crystal & symmetry & functional & tuned share of exact exchange at short range [%] & spread of the Wannier function that it's tuned on [Å²] \\
\hline
K$_{2}$HfAs$_{2}$O$_{6}$ & R-3m & an optimally tuned hybrid (PBE-based) & 26.1 & 1.08 \\
silver bismuth disulfide (AgBiS$_{2}$) & Fd-3m & an optimally tuned hybrid (PBE-based) & 19.1 & 3.59 \\
BiTaO4 & C2/c & an optimally tuned hybrid (PBE-based) & 21.6 & 1.06 \\
HgSiSe3 & C2221 & an optimally tuned hybrid (PBE-based) & 34.0 & 2.21 \\
potassium actinium sulfide KAcS$_{2}$ & R-3m & an optimally tuned hybrid (PBE-based) & 35.5 & 2.38 \\
Nb$_{2}$O$_{3}$BrCl$_{3}$ & Pna2$_{1}$ & an optimally tuned hybrid (PBE-based) & 45.4 & 1.70 \\
cesium rubidium lutetium chloride Cs$_{2}$RbLuCl$_{6}$ & Fm-3m & an optimally tuned hybrid (PBE-based) & 47.8 & 6.39 \\
caesium calcium chloride (CsCaCl$_{3}$) & R-3c & an optimally tuned hybrid (PBE-based) & 49.1 & 1.72 \\
K$_{4}$W$_{2}$O$_{6}$S$_{2}$·3H$_{2}$O & C2/c & an optimally tuned hybrid (PBE-based) & 39.8 & 3.86 \\
K$_{2}$TeS$_{2}$ & Cmc2$_{1}$ & an optimally tuned hybrid (PBE-based) & 30.3 & 5.28 \\
Cd$_{2}$BeSi$_{2}$O$_{7}$ & P-42$_{1}$m & an optimally tuned hybrid (PBE-based) & 33.3 & 0.90 \\
NaGe$_{2}$H$_{2}$(OH) & P-3m1 & an optimally tuned hybrid (PBE-based) & 46.6 & 0.93 \\
zircon-type NbBO$_{4}$ & - & an optimally tuned hybrid (PBE-based) & 24.6 & 1.04 \\
potassium thallium aluminum fluoride KTl$_{2}$AlF$_{6}$ & Fm-3m & an optimally tuned hybrid (PBE-based) & 63.9 & 1.92 \\
CaBiO$_{2}$Br & I4mm & an optimally tuned hybrid (PBE-based) & 41.7 & 2.21 \\
NaScSe2 & R-3m & an optimally tuned hybrid (PBE-based) & 35.5 & 2.44 \\
Be$_{2}$H(NH$_{2}$)Br$_{2}$ & C2 & an optimally tuned hybrid (PBE-based) & 47.9 & 1.66 \\
Ga2(NH2)Cl4 & P1 & an optimally tuned hybrid (PBE-based) & 45.5 & 1.34 \\
silver antimony disulfide (AgSbS$_{2}$) & Fd-3m & an optimally tuned hybrid (PBE-based) & 17.3 & 3.79 \\
lithium gold sulfide Li$_{3}$AuS$_{2}$ & Ibam & an optimally tuned hybrid (PBE-based) & 34.1 & 2.15 \\
HfTaO$_{3}$N & P2$_{1}$ & an optimally tuned hybrid (PBE-based) & 17.4 & 1.91 \\
CsYZnSe3 & Cmcm & an optimally tuned hybrid (PBE-based) & 37.0 & 2.56 \\
delafossite CuAlO2 & R-3m & an optimally tuned hybrid (PBE-based) & 26.1 & 0.89 \\